{"formula": "Hf6CrBi2", "sg": "P-62m", "xc": "r2SCAN", "unit cell volume [Å³]": 197.5, "number of atoms in the cell": 9}
{"formula": "Y₃Pd₃Ga", "sg": "C2/m, monoclinic", "xc": "r2SCAN", "unit cell volume [Å³]": 598.6, "number of formula units Z": 4, "volume per atom [Å³]": 21.38}